{"compound": "La4GaGe2", "space_group": "I-42d, tetragonal", "method": "r2SCAN", "interband ε2 (3 eV)": 11, "interband ε2 (5 eV)": 8.0}
{"compound": "orthorhombic YF3", "method": "r2SCAN", "electron Frohlich coupling": 8.71, "mean longitudinal polar phonon [meV]": 56}
{"compound": "Ag2SbS3", "space_group": "Imm2, orthorhombic", "system": "121Sb Mössbauer parameters", "method": "r²SCAN+rVV10", "isomer shift against InSb (Sb) [mm/s]": -2.08, "quadrupole coupling (Sb) [mm/s]": -4.95, "field gradient Vzz (Sb) [×10²¹ V/m²]": 11.3, "field gradient's asymmetry (Sb)": 0.97}
{"compound": "ordered Hg0.5Zn0.5Te", "space_group": "I-42d, tetragonal", "method": "r²SCAN+rVV10", "remark": "without LO-TO splitting", "highest zone-center phonon [cm-1]": 185}
{"compound": "YCo2Si2", "space_group": "I4/mmm, tetragonal", "method": "r2SCAN", "vibrational free energy (50 K) [meV/atom]": 49, "vibrational free energy (100 K) [meV/atom]": 48, "vibrational free energy (200 K) [meV/atom]": 37, "vibrational free energy (298 K) [meV/atom]": 18, "vibrational free energy (600 K) [meV/atom]": -81, "vibrational free energy (1000 K) [meV/atom]": -271}
{"compound": "Ba2CuF6", "space_group": "Cmce, orthorhombic", "system": "at a temperature of 300 K", "method": "r2SCAN", "lattice thermal conductivity within one 100 nm grain (a) [W/(m K)]": 0.70, "lattice thermal conductivity within one 100 nm grain (b) [W/(m K)]": 1.1, "lattice thermal conductivity within one 100 nm grain (c) [W/(m K)]": 0.95}
{"compound": "Li3CeSc2Se6", "space_group": "C2/m, monoclinic", "method": "HSE06", "computed band gap [eV]": 2.25}
{"compound": "Mg2Mn2S3Se", "space_group": "Cm, monoclinic", "system": "uniaxial strain ∥ [001]: +3%, transverse dimensions constant", "method": "HSE06", "computed band gap [eV]": 2.93}
{"compound": "Cu4Au5Al", "space_group": "P4/mmm, tetragonal", "method": "r2SCAN", "mean Bader charge (Cu) [e]": 0.36, "mean Bader charge (Au) [e]": -0.68, "mean Bader charge (Al) [e]": 1.99}
{"compound": "C9H16N2O4S", "space_group": "P21, monoclinic", "method": "r²SCAN+rVV10", "energy above hull [meV/atom]": 172, "cohesive energy [eV/atom]": 4.45, "density [g/cm³]": 1.56}
{"compound": "SrN2I2", "space_group": "C2/m, monoclinic", "method": "r²SCAN+rVV10", "mean Bader charge (Sr) [e]": 1.54, "mean Bader charge (N) [e]": -0.01, "mean Bader charge (I) [e]": -0.76}
{"compound": "amorphous (ZrO2)0.588(La2O3)0.176(HfO2)0.235", "method": "r²SCAN+rVV10", "remark": "a learned potential made the glass", "harmonic heat capacity (500 K) [J/(g K)]": 0.423, "harmonic heat capacity (600 K) [J/(g K)]": 0.435}
{"compound": "BaScCo4P4", "space_group": "P4/mmm, tetragonal", "method": "r2SCAN", "reflectance (450 nm) [%]": 38, "reflectance (550 nm) [%]": 40, "reflectance (633 nm) [%]": 41, "reflectance (650 nm) [%]": 43}
{"compound": "LiSrTlCl6", "space_group": "P312, trigonal", "method": "HISS", "computed band gap [eV]": 3.70}
{"compound": "Co2In2Si3", "space_group": "P4/nmm, tetragonal", "method": "r2SCAN", "remark": "the magnetic order is undecided", "largest atomic moment [μB]": 0.94, "magnetisation [T]": 0.09, "size of the spin polarisation at Fermi level [%]": 8, "lead of parallel spins over the best other order [meV per magnetic atom]": 0.0}
{"compound": "Cu3CdMnAsO6", "space_group": "C2, monoclinic", "method": "r²SCAN+U", "density [g/cm³]": 5.85, "energy above competing phases [meV/atom]": 49}
{"compound": "Mn2Co3Ga", "space_group": "P-3m1, trigonal", "system": "Al(Ga) center, 1/6 substitution", "method": "r2SCAN", "density of states within about 0.4 eV of the Fermi level [states/eV per atom]": 0.791, "spin polarisation near the Fermi level [%]": 26.75, "net spin moment of the cell [μB]": 50, "largest spin moment on one atom [μB]": 3.079}
{"compound": "NbIrTiAl", "space_group": "F-43m, cubic", "method": "r2SCAN", "remark": "not the ground state", "lowest optical phonon at the zone centre (negative if imaginary) [cm⁻¹]": 166.2}
{"compound": "La2Si3O9", "space_group": "P63/m, hexagonal", "system": "electrons in the conduction band", "method": "r²SCAN + spin-orbit coupling", "highest power factor over relaxation time (300 K) [×10¹⁰ W/(m K² s)]": 4.2, "highest power factor over relaxation time (600 K) [×10¹⁰ W/(m K² s)]": 4.6, "highest power factor over relaxation time (900 K) [×10¹⁰ W/(m K² s)]": 3.7}
{"compound": "MnTa3S8", "space_group": "P63mc, hexagonal", "method": "r2SCAN", "site moments (Mn) [μB]": 4.04}
{"compound": "AuCrSe2", "space_group": "R-3m, rhombohedral", "method": "r²SCAN and PBEsol+U", "static dielectric constant": 12.8}
{"compound": "Sr2CaP4", "space_group": "Fdd2, orthorhombic", "method": "r²SCAN+rVV10 shifted to the HSE06 gap", "refractive index at long wavelengths": 2.95, "electronic permittivity": 8.69, "refractive index at 589 nm": 3.46, "birefringence at long wavelengths": 0.301, "birefringence at 589 nm": 0.955, "onset of direct absorption at 1 per μm [eV]": 1.78}
{"compound": "NbMo7", "space_group": "P4/mmm, tetragonal", "method": "PBEsol", "lowest optical phonon at the zone centre (negative if imaginary) [cm⁻¹]": 149.2}
{"compound": "Cs3La3PuO8", "space_group": "R-3m, rhombohedral", "method": "r²SCAN+U", "energy above hull [meV/atom]": 22, "density [g/cm³]": 5.96}
{"compound": "a-HfO2 covered by W3La", "method": "r2SCAN", "remark": "a learned potential made the glass; this method failed a lab check: effective work function on HfO₂", "effective work function [eV]": 3.334}
{"compound": "Ba3Sb2O(010) surface", "space_group": "Pbam, orthorhombic", "system": "Ba termination above O", "method": "r²SCAN+rVV10", "surface energy [J/m2]": 0.59}
{"compound": "ZnAuO2", "space_group": "R-3m, rhombohedral", "method": "r2SCAN", "reflectance (450 nm) [%]": 10, "reflectance (550 nm) [%]": 14, "reflectance (633 nm) [%]": 56, "reflectance (650 nm) [%]": 60}
{"compound": "Ba2PtAuAl4", "space_group": "Amm2, orthorhombic", "method": "r2SCAN", "nearest neighbours (Pt–Al) [Å]": 2.54, "nearest neighbours (Au–Al) [Å]": 2.60, "nearest neighbours (Ba–Pt) [Å]": 3.33, "nearest neighbours (Ba–Au) [Å]": 3.39}
{"compound": "PtAgF6", "space_group": "R-3, rhombohedral", "method": "r2SCAN", "volume [Å³/atom]": 13.6}
{"compound": "Bi2O2Te", "space_group": "I4/mmm, tetragonal", "system": "inner-shell 1s electrons of O atoms, reference: IrO2, in space group 136", "method": "r2SCAN", "binding energy from the valence band top [eV]": 529.57, "binding energy shift [eV]": -0.43, "initial state part of the shift [eV]": -0.71, "screening part of the shift [eV]": 0.28}
{"compound": "ZrAuZnGa", "space_group": "Pmmm", "method": "r2SCAN", "shear modulus [GPa]": 55.2, "Young's modulus [GPa]": 144, "Poisson ratio": 0.31, "density [g/cm³]": 10.2, "hydrostatic bulk modulus [GPa]": 123, "universal anisotropy index": 0.46}
{"compound": "Sr2Ca2BiSbO", "space_group": "I4mm, tetragonal", "method": "r²SCAN+rVV10 and r²SCAN", "elastic constant (C11) [GPa]": 98.9, "elastic constant (C12) [GPa]": 31.5, "elastic constant (C13) [GPa]": 23.4, "elastic constant (C33) [GPa]": 88.2, "elastic constant (C44) [GPa]": 28.2, "elastic constant (C66) [GPa]": 52.0}